Calculated properties

Task: estimate the SevenNet-0 (machine-learned potential) result for a neutral vacant O site (Va_O) in a sheet of scandium oxide bromide (24-atom cell, chemical potentials of the pure elements).
Answer: E_f 6.55 eV

Task: estimate the r2SCAN+rVV10 shifted to the HSE06 gap result for CdAlSbPo in R3m.
Answer: index of refraction at 589 nm for light polarized perpendicular to the c-axis 3.79 and refractive index along the c axis at 589 nm 3.99

Q: What does r²SCAN give for orthorhombic Mg6RhCu5 in Cmmm?
A: The unscreened plasma energy of the conduction electrons is 6.87 eV, the minimum unscreened plasma energy over polarizations is 6.71 eV, the position of the lowest plasmon resonance is 13.94 eV, the plasmonic quality factor −ε_1/ε_2 at 633 nm is 0.92, the solar absorptance at zero transmittance is 21 % and the visible transmittance T_vis at a film thickness of 10 nm is 28 %.

Q: What does r²SCAN give for monoclinic AgBi5Nb4O18 in Cm?
A: The n(Nb 4d) per atom summed over filled states is 2.5, the Nb 4d-band center vs. VBM (occupied states) is -4.38 eV, the n(O 2p) per atom summed over filled states is 4.9 and the O 2p-band center vs. VBM (occupied states) is -3.05 eV.

Q: What does r2SCAN+DMFT at 600 K with a fixed double counting give for B2 FeCo (double counting: fixed, bands: r2scan, kelvin: 600)?
A: The magnetic-ion contribution to the states at the poorer edge of the DMFT gap (0 if there is no gap or a wide band sets it) is 0.00 %.

Q: What does r²SCAN give for the (110) surface of Cr2As in P4/nmm (ending in Cr over CrAs)?
A: The vacuum work function is 3.83 eV.

Q: What does r²SCAN give for B2 ruthenium monoaluminide in Pm-3m (spin-orbit: if heavy)?
A: The ω_log (r2SCAN, with any SOC correction) is 19.6 meV, the clean-limit London penetration depth (r2SCAN, with any spin-orbit correction) is 29 nm, the clean-limit coherence length (r2SCAN, with any SOC correction) is 2599 nm and the electron–phonon coupling constant times mean square phonon energy is 196 meV².

Q: What does r2SCAN+U+rVV10 give for Cs2TlCrI6 in Fm-3m?
A: The magnetic moment is 0.00 μ_B/atom.

Task: estimate the r²SCAN result for monoclinic Ge(BF4)2 in C2.
Answer: refractive index n_b (E ∥ b) 1.450, refractive index with the optical electric field at polar angle 30° from the z-axis and azimuthal angle 0° from the x-axis 1.501 and refractive index with the optical electric field at polar angle 60° from the z-axis and azimuthal angle 180° from the x-axis 1.520

Q: What does B3PW91 give for triclinic C18H22N2O4 in P-1?
A: The calculated minimum direct band gap is 5.771 eV.

Q: What does HSE give for a vacant Zn site (Va_Zn) in rhombohedral ordered ZnTe0.25Se0.75 in R3m (crystallographic site 3a located at 0, 0, 0)?
A: The ε(−/2−) − E_v is 0.97 eV and the E_c − ε(−/2−) is 0.55 eV.

Q: What does r2SCAN + SOC give for CsB5O6(OH)4·2H2O in C2/c?
A: The energy separation of the spin-split valence bands is 0.00 meV, the α (VB spin splitting) is 0.00 eV Å, the spin-orbit-induced spin splitting in the conduction band is 0.00 meV and the CB spin-splitting coefficient α is 0.00 eV Å.

Q: What does r²SCAN give for rhombohedral Sc2GeSe in R-3m?
A: The combined compliance S11 + S12 (0 K) is 6.87 1/TPa, the elastic compliance constant s13 at T = 0 K is -2.51 1/TPa and the elastic compliance constant s33 at T = 0 K is 9.10 1/TPa.

Q: What does HSE06 + SOC give for rhombohedral Sn3TeS8 in R-3m?
A: The intrinsic thermopower at 600 K with a scattering rate proportional to the density of states is -754 μV K⁻¹ and the intrinsic thermopower at 900 K with a scattering rate proportional to the density of states is -500 μV K⁻¹.

Q: What does r2SCAN with HSE06 band edges give for a N atom occupying an O lattice site (N_O) in triclinic Ca2ZrTiSi2O10 in P-1 (Wyckoff 2i, at 0.39 0.24 0.57 in direct coordinates)?
A: The spectral width of the emission at T = 300 K (e⁻ capture, initial q = 0) is 0.81 eV.

Q: What does G0W0 from r2SCAN give for monoclinic V2Mo2O11 in C2?
A: The calculated QP gap at the G0W0 level is 2.52 eV.